{"compound": "rocksalt thorium mononitride", "method": "r²SCAN", "volume of the conventional unit cell (Z = 4) [Å³]": 138.2}
{"compound": "Cu2AuIn", "space_group": "Pmmn", "method": "r²SCAN", "volume of the conventional unit cell [Å³]": 122.6, "number of atoms in the cell": 8}
{"compound": "pyrite-type ruthenium diselenide", "method": "vdW-DF3-opt2", "volume of the conventional unit cell (Z = 4) [Å³]": 212.8, "volume per atom [Å³]": 17.73}
{"compound": "rocksalt lithium hydride", "method": "MS2", "volume of the conventional unit cell [Å³]": 63.23, "number of formula units Z": 4, "volume per atom [Å³]": 7.903}
{"compound": "KNaSe", "space_group": "No. 129", "method": "r²SCAN", "volume of the conventional unit cell [Å³]": 172.9, "number of atoms in the cell": 6}
{"compound": "In2S2Te", "space_group": "No. 109", "method": "HSE", "volume of the conventional unit cell (Z = 4) [Å³]": 652.7, "volume per atom [Å³]": 32.64}
{"compound": "OSc3Sn", "space_group": "No. 221", "method": "DFT-LDA", "volume of the conventional unit cell (5 atoms) [Å³]": 82.42}
{"compound": "GaW3", "space_group": "No. 223", "method": "rSCAN", "volume of the conventional unit cell (Z = 2) [Å³]": 120.8}